Computed values

V14PdIr in Pm-3m
functional: rSCAN
remark: doubtful: it includes the strain energy of another functional's geometry
energy of mixing from V7Ir and V7Pd in the Im-3m structure: -3.131 meV/atom